r2SCAN with spin–orbit coupling gives free holes in SnTe (space group Pnma) (remark: The undoped crystal's own electrons and holes change the coefficient by 10 μV/K or more up to 10¹⁸ per cm³ at 300 K, up to 10¹⁹ at 600 K and up to 10²⁰ at 900 K, and the second set's often at heavier doping and lower temperature too. Those values, of which some even have their sign reversed, hang on the gap, and on giving electrons and holes the same relaxation time. r2SCAN usually makes a gap too narrow. HSE06 gives these bands a gap of 0.37 eV) a Seebeck coefficient S at T = 600 K and doping concentration 1e+18 cm⁻³ of -38 μV K⁻¹, a Seebeck coefficient S at T = 600 K and doping concentration 1e+19 cm⁻³ of 193 μV K⁻¹, a Seebeck coefficient S at T = 600 K and doping concentration 1e+20 cm⁻³ of 126 μV K⁻¹ and a Seebeck coefficient S at T = 600 K and doping concentration 1e+21 cm⁻³ of 43 μV K⁻¹.
HSE06 with spin–orbit coupling predicts that free holes in IrSnS (space group P21/c) has a Seebeck coefficient S at T = 600 K and doping concentration 1e+18 cm⁻³ of 500 μV K⁻¹, a Seebeck coefficient S at T = 600 K and doping concentration 1e+19 cm⁻³ of 308 μV K⁻¹, a Seebeck coefficient S at T = 600 K and doping concentration 1e+20 cm⁻³ of 139 μV K⁻¹ and a Seebeck coefficient S at T = 600 K and doping concentration 1e+21 cm⁻³ of 59 μV K⁻¹.
r2SCAN with spin–orbit coupling predicts that conduction electrons in InBa2O3Br (space group P4/nmm) has a Seebeck coefficient S at T = 600 K and doping concentration 1e+18 cm⁻³ of -467 μV K⁻¹, a Seebeck coefficient S at T = 600 K and doping concentration 1e+19 cm⁻³ of -273 μV K⁻¹ and a Seebeck coefficient S at T = 600 K and doping concentration 1e+20 cm⁻³ of -114 μV K⁻¹.
r2SCAN with spin–orbit coupling predicts that electrons in BaScF5 (space group C2/c) (remark: The electrons are so heavy that they may hop rather than move in bands, which the calculation assumes) has a Seebeck coefficient S at T = 600 K and doping concentration 1e+18 cm⁻³ of -834 μV K⁻¹, a Seebeck coefficient S at T = 600 K and doping concentration 1e+19 cm⁻³ of -636 μV K⁻¹, a Seebeck coefficient S at T = 600 K and doping concentration 1e+20 cm⁻³ of -437 μV K⁻¹ and a Seebeck coefficient S at T = 600 K and doping concentration 1e+21 cm⁻³ of -237 μV K⁻¹.
r2SCAN with spin–orbit coupling predicts that free holes in CuC3N3H4Br (space group P-1) (remark: The holes are so heavy that they may hop rather than move in bands, which the calculation assumes) has a Seebeck coefficient S at T = 600 K and doping concentration 1e+18 cm⁻³ of 821 μV K⁻¹, a Seebeck coefficient S at T = 600 K and doping concentration 1e+19 cm⁻³ of 622 μV K⁻¹, a Seebeck coefficient S at T = 600 K and doping concentration 1e+20 cm⁻³ of 424 μV K⁻¹ and a Seebeck coefficient S at T = 600 K and doping concentration 1e+21 cm⁻³ of 226 μV K⁻¹.
HSE06 with spin–orbit coupling predicts that conduction electrons in Sc2O5Se (space group P21/c) has a Seebeck coefficient S at T = 600 K and doping concentration 1e+18 cm⁻³ of -664 μV K⁻¹, a Seebeck coefficient S at T = 600 K and doping concentration 1e+19 cm⁻³ of -466 μV K⁻¹, a Seebeck coefficient S at T = 600 K and doping concentration 1e+20 cm⁻³ of -271 μV K⁻¹ and a Seebeck coefficient S at T = 600 K and doping concentration 1e+21 cm⁻³ of -97 μV K⁻¹.
HSE06 with spin–orbit coupling predicts that conduction electrons in HgNO4H (space group P21/c) has a Seebeck coefficient S at T = 600 K and doping concentration 1e+18 cm⁻³ of -536 μV K⁻¹, a Seebeck coefficient S at T = 600 K and doping concentration 1e+19 cm⁻³ of -339 μV K⁻¹, a Seebeck coefficient S at T = 600 K and doping concentration 1e+20 cm⁻³ of -157 μV K⁻¹ and a Seebeck coefficient S at T = 600 K and doping concentration 1e+21 cm⁻³ of -45 μV K⁻¹.
HSE06 with spin–orbit coupling predicts that conduction electrons in PtZnSr3O6 (space group R-3c) has a Seebeck coefficient S at T = 600 K and doping concentration 1e+18 cm⁻³ of -834 μV K⁻¹, a Seebeck coefficient S at T = 600 K and doping concentration 1e+19 cm⁻³ of -636 μV K⁻¹, a Seebeck coefficient S at T = 600 K and doping concentration 1e+20 cm⁻³ of -440 μV K⁻¹ and a Seebeck coefficient S at T = 600 K and doping concentration 1e+21 cm⁻³ of -255 μV K⁻¹.
HSE06 with spin–orbit coupling gives conduction electrons in CuAu-ordered Ga0.5Al0.5N (space group P-4m2) a Seebeck coefficient S at T = 600 K and doping concentration 1e+18 cm⁻³ of -424 μV K⁻¹, a Seebeck coefficient S at T = 600 K and doping concentration 1e+19 cm⁻³ of -233 μV K⁻¹ and a Seebeck coefficient S at T = 600 K and doping concentration 1e+20 cm⁻³ of -98 μV K⁻¹.
HSE06 with spin–orbit coupling predicts that conduction electrons in PtBaS2 (space group Cmcm) has a Seebeck coefficient S at T = 600 K and doping concentration 1e+18 cm⁻³ of -592 μV K⁻¹, a Seebeck coefficient S at T = 600 K and doping concentration 1e+19 cm⁻³ of -399 μV K⁻¹, a Seebeck coefficient S at T = 600 K and doping concentration 1e+20 cm⁻³ of -237 μV K⁻¹ and a Seebeck coefficient S at T = 600 K and doping concentration 1e+21 cm⁻³ of -112 μV K⁻¹.
r2SCAN with spin–orbit coupling predicts that free holes in Y2BaSi2O7F2 (space group P-1) (remark: The holes are so heavy that they may hop rather than move in bands, which the calculation assumes) has a Seebeck coefficient S at T = 600 K and doping concentration 1e+18 cm⁻³ of 738 μV K⁻¹, a Seebeck coefficient S at T = 600 K and doping concentration 1e+19 cm⁻³ of 539 μV K⁻¹, a Seebeck coefficient S at T = 600 K and doping concentration 1e+20 cm⁻³ of 340 μV K⁻¹ and a Seebeck coefficient S at T = 600 K and doping concentration 1e+21 cm⁻³ of 134 μV K⁻¹.
HSE06 with spin–orbit coupling predicts that free holes in HfS2O8 (space group Pnma) (remark: The holes are so heavy that they may hop rather than move in bands, which the calculation assumes) has a Seebeck coefficient S at T = 600 K and doping concentration 1e+18 cm⁻³ of 829 μV K⁻¹, a Seebeck coefficient S at T = 600 K and doping concentration 1e+19 cm⁻³ of 631 μV K⁻¹, a Seebeck coefficient S at T = 600 K and doping concentration 1e+20 cm⁻³ of 433 μV K⁻¹ and a Seebeck coefficient S at T = 600 K and doping concentration 1e+21 cm⁻³ of 237 μV K⁻¹.
r2SCAN with spin–orbit coupling predicts that free holes in MgBaSe2 (space group Cmcm) has a Seebeck coefficient S at T = 600 K and doping concentration 1e+18 cm⁻³ of 626 μV K⁻¹, a Seebeck coefficient S at T = 600 K and doping concentration 1e+19 cm⁻³ of 429 μV K⁻¹, a Seebeck coefficient S at T = 600 K and doping concentration 1e+20 cm⁻³ of 240 μV K⁻¹ and a Seebeck coefficient S at T = 600 K and doping concentration 1e+21 cm⁻³ of 95 μV K⁻¹.
r2SCAN with spin–orbit coupling gives free holes in luzonite Ga0.75Al0.25As a Seebeck coefficient S at T = 600 K and doping concentration 1e+18 cm⁻³ of 569 μV K⁻¹, a Seebeck coefficient S at T = 600 K and doping concentration 1e+19 cm⁻³ of 373 μV K⁻¹, a Seebeck coefficient S at T = 600 K and doping concentration 1e+20 cm⁻³ of 195 μV K⁻¹ and a Seebeck coefficient S at T = 600 K and doping concentration 1e+21 cm⁻³ of 79 μV K⁻¹.
r2SCAN with spin–orbit coupling gives holes in Ca2Hf3O8 (space group C2/m) a Seebeck coefficient S at T = 600 K and doping concentration 1e+18 cm⁻³ of 802 μV K⁻¹, a Seebeck coefficient S at T = 600 K and doping concentration 1e+19 cm⁻³ of 604 μV K⁻¹, a Seebeck coefficient S at T = 600 K and doping concentration 1e+20 cm⁻³ of 405 μV K⁻¹ and a Seebeck coefficient S at T = 600 K and doping concentration 1e+21 cm⁻³ of 206 μV K⁻¹.
r2SCAN with spin–orbit coupling gives free holes in Ga2Te5 (space group Cmc21) (remark: The undoped crystal's own electrons and holes change the coefficient by 10 μV/K or more up to 10¹⁹ per cm³ at 900 K, and the second set's often at heavier doping and lower temperature too. Those values hang on the gap, and on giving electrons and holes the same relaxation time. r2SCAN usually makes a gap too narrow) a Seebeck coefficient S at T = 600 K and doping concentration 1e+18 cm⁻³ of 675 μV K⁻¹, a Seebeck coefficient S at T = 600 K and doping concentration 1e+19 cm⁻³ of 480 μV K⁻¹, a Seebeck coefficient S at T = 600 K and doping concentration 1e+20 cm⁻³ of 286 μV K⁻¹ and a Seebeck coefficient S at T = 600 K and doping concentration 1e+21 cm⁻³ of 100 μV K⁻¹.
r2SCAN with spin–orbit coupling gives electrons in YScO3 (space group P63/mmc) a Seebeck coefficient S at T = 600 K and doping concentration 1e+18 cm⁻³ of -694 μV K⁻¹, a Seebeck coefficient S at T = 600 K and doping concentration 1e+19 cm⁻³ of -496 μV K⁻¹, a Seebeck coefficient S at T = 600 K and doping concentration 1e+20 cm⁻³ of -297 μV K⁻¹ and a Seebeck coefficient S at T = 600 K and doping concentration 1e+21 cm⁻³ of -106 μV K⁻¹.
r2SCAN with spin–orbit coupling predicts that free holes in pekovite (SrSi2B2O8) (remark: The holes are so heavy that they may hop rather than move in bands, which the calculation assumes) has a Seebeck coefficient S at T = 600 K and doping concentration 1e+18 cm⁻³ of 858 μV K⁻¹, a Seebeck coefficient S at T = 600 K and doping concentration 1e+19 cm⁻³ of 660 μV K⁻¹, a Seebeck coefficient S at T = 600 K and doping concentration 1e+20 cm⁻³ of 461 μV K⁻¹ and a Seebeck coefficient S at T = 600 K and doping concentration 1e+21 cm⁻³ of 262 μV K⁻¹.
r2SCAN with spin–orbit coupling predicts that conduction electrons in RbZnH2Se2O6Br (space group P2/c) has a Seebeck coefficient S at T = 600 K and doping concentration 1e+18 cm⁻³ of -650 μV K⁻¹, a Seebeck coefficient S at T = 600 K and doping concentration 1e+19 cm⁻³ of -452 μV K⁻¹, a Seebeck coefficient S at T = 600 K and doping concentration 1e+20 cm⁻³ of -264 μV K⁻¹ and a Seebeck coefficient S at T = 600 K and doping concentration 1e+21 cm⁻³ of -115 μV K⁻¹.
r2SCAN with spin–orbit coupling predicts that holes in ScIr3B4 (space group P63/m) (remark: The undoped crystal's own electrons and holes change the coefficient by 10 μV/K or more up to 10²¹ per cm³ at 300 K, up to 10²¹ at 600 K and up to 10²¹ at 900 K, and the second set's often at heavier doping and lower temperature too. Those values hang on the overlap, and on giving electrons and holes the same relaxation time. r2SCAN can close a real gap. HSE06 gives these bands no gap) has a Seebeck coefficient S at T = 600 K and doping concentration 1e+18 cm⁻³ of 26 μV K⁻¹, a Seebeck coefficient S at T = 600 K and doping concentration 1e+19 cm⁻³ of 26 μV K⁻¹, a Seebeck coefficient S at T = 600 K and doping concentration 1e+20 cm⁻³ of 27 μV K⁻¹ and a Seebeck coefficient S at T = 600 K and doping concentration 1e+21 cm⁻³ of 22 μV K⁻¹.
HSE06 with spin–orbit coupling predicts that electrons in PbZrF6 (space group Cmme) has a Seebeck coefficient S at T = 600 K and doping concentration 1e+18 cm⁻³ of -768 μV K⁻¹, a Seebeck coefficient S at T = 600 K and doping concentration 1e+19 cm⁻³ of -570 μV K⁻¹, a Seebeck coefficient S at T = 600 K and doping concentration 1e+20 cm⁻³ of -371 μV K⁻¹ and a Seebeck coefficient S at T = 600 K and doping concentration 1e+21 cm⁻³ of -172 μV K⁻¹.
HSE06 with spin–orbit coupling gives free holes in CuYBaTe2S (space group Cmcm) a Seebeck coefficient S at T = 600 K and doping concentration 1e+18 cm⁻³ of 549 μV K⁻¹, a Seebeck coefficient S at T = 600 K and doping concentration 1e+19 cm⁻³ of 355 μV K⁻¹, a Seebeck coefficient S at T = 600 K and doping concentration 1e+20 cm⁻³ of 188 μV K⁻¹ and a Seebeck coefficient S at T = 600 K and doping concentration 1e+21 cm⁻³ of 59 μV K⁻¹.
r2SCAN with spin–orbit coupling predicts that conduction electrons in Li2AlO4B (space group P21/c) has a Seebeck coefficient S at T = 600 K and doping concentration 1e+18 cm⁻³ of -512 μV K⁻¹, a Seebeck coefficient S at T = 600 K and doping concentration 1e+19 cm⁻³ of -316 μV K⁻¹ and a Seebeck coefficient S at T = 600 K and doping concentration 1e+20 cm⁻³ of -138 μV K⁻¹.
HSE06 with spin–orbit coupling predicts that free holes in La2P3N7 (space group C2/c) has a Seebeck coefficient S at T = 600 K and doping concentration 1e+18 cm⁻³ of 750 μV K⁻¹, a Seebeck coefficient S at T = 600 K and doping concentration 1e+19 cm⁻³ of 552 μV K⁻¹, a Seebeck coefficient S at T = 600 K and doping concentration 1e+20 cm⁻³ of 357 μV K⁻¹ and a Seebeck coefficient S at T = 600 K and doping concentration 1e+21 cm⁻³ of 174 μV K⁻¹.
r2SCAN with spin–orbit coupling gives conduction electrons in Ta6Sr3Si4O26 (space group P-62m) a Seebeck coefficient S at T = 600 K and doping concentration 1e+18 cm⁻³ of -684 μV K⁻¹, a Seebeck coefficient S at T = 600 K and doping concentration 1e+19 cm⁻³ of -486 μV K⁻¹, a Seebeck coefficient S at T = 600 K and doping concentration 1e+20 cm⁻³ of -286 μV K⁻¹ and a Seebeck coefficient S at T = 600 K and doping concentration 1e+21 cm⁻³ of -91 μV K⁻¹.
HSE06 with spin–orbit coupling gives free holes in TeSe2 (space group R-3m) a Seebeck coefficient S at T = 600 K and doping concentration 1e+18 cm⁻³ of -18 μV K⁻¹, a Seebeck coefficient S at T = 600 K and doping concentration 1e+19 cm⁻³ of 375 μV K⁻¹, a Seebeck coefficient S at T = 600 K and doping concentration 1e+20 cm⁻³ of 250 μV K⁻¹ and a Seebeck coefficient S at T = 600 K and doping concentration 1e+21 cm⁻³ of 80 μV K⁻¹.
HSE06 with spin–orbit coupling gives conduction electrons in stillwellite-type PbBPO5 a Seebeck coefficient S at T = 600 K and doping concentration 1e+18 cm⁻³ of -709 μV K⁻¹, a Seebeck coefficient S at T = 600 K and doping concentration 1e+19 cm⁻³ of -511 μV K⁻¹, a Seebeck coefficient S at T = 600 K and doping concentration 1e+20 cm⁻³ of -314 μV K⁻¹ and a Seebeck coefficient S at T = 600 K and doping concentration 1e+21 cm⁻³ of -128 μV K⁻¹.
r2SCAN with spin–orbit coupling predicts that conduction electrons in ScCuBaS3 (space group Cmcm) (remark: The undoped crystal's own electrons and holes change the coefficient by 10 μV/K or more up to 10¹⁸ per cm³ at 900 K, and the second set's often at heavier doping and lower temperature too. Those values hang on the gap, and on giving electrons and holes the same relaxation time. r2SCAN usually makes a gap too narrow. HSE06 gives these bands a gap of 1.76 eV) has a Seebeck coefficient S at T = 600 K and doping concentration 1e+18 cm⁻³ of -562 μV K⁻¹, a Seebeck coefficient S at T = 600 K and doping concentration 1e+19 cm⁻³ of -365 μV K⁻¹, a Seebeck coefficient S at T = 600 K and doping concentration 1e+20 cm⁻³ of -180 μV K⁻¹ and a Seebeck coefficient S at T = 600 K and doping concentration 1e+21 cm⁻³ of -57 μV K⁻¹.
HSE06 with spin–orbit coupling gives conduction electrons in InGeSe3 (space group P-31m) a Seebeck coefficient S at T = 600 K and doping concentration 1e+18 cm⁻³ of -336 μV K⁻¹, a Seebeck coefficient S at T = 600 K and doping concentration 1e+19 cm⁻³ of -156 μV K⁻¹ and a Seebeck coefficient S at T = 600 K and doping concentration 1e+20 cm⁻³ of -49 μV K⁻¹.
HSE06 with spin–orbit coupling predicts that conduction electrons in K2MgN4H8 (space group P21/c) has a Seebeck coefficient S at T = 600 K and doping concentration 1e+18 cm⁻³ of -486 μV K⁻¹, a Seebeck coefficient S at T = 600 K and doping concentration 1e+19 cm⁻³ of -291 μV K⁻¹ and a Seebeck coefficient S at T = 600 K and doping concentration 1e+20 cm⁻³ of -120 μV K⁻¹.
HSE06 with spin–orbit coupling predicts that conduction electrons in ordered Ba0.5Sr0.5O2 (space group C2/m) has a Seebeck coefficient S at T = 600 K and doping concentration 1e+18 cm⁻³ of -601 μV K⁻¹, a Seebeck coefficient S at T = 600 K and doping concentration 1e+19 cm⁻³ of -404 μV K⁻¹, a Seebeck coefficient S at T = 600 K and doping concentration 1e+20 cm⁻³ of -224 μV K⁻¹ and a Seebeck coefficient S at T = 600 K and doping concentration 1e+21 cm⁻³ of -120 μV K⁻¹.
r2SCAN with spin–orbit coupling gives free holes in ZnKAs (space group P63/mmc) (remark: The undoped crystal's own electrons and holes change the coefficient by 10 μV/K or more up to 10¹⁸ per cm³ at 900 K, and the second set's often at heavier doping and lower temperature too. Those values hang on the gap, and on giving electrons and holes the same relaxation time. r2SCAN usually makes a gap too narrow. HSE06 gives these bands a gap of 1.15 eV) a Seebeck coefficient S at T = 600 K and doping concentration 1e+18 cm⁻³ of 529 μV K⁻¹, a Seebeck coefficient S at T = 600 K and doping concentration 1e+19 cm⁻³ of 338 μV K⁻¹, a Seebeck coefficient S at T = 600 K and doping concentration 1e+20 cm⁻³ of 185 μV K⁻¹ and a Seebeck coefficient S at T = 600 K and doping concentration 1e+21 cm⁻³ of 76 μV K⁻¹.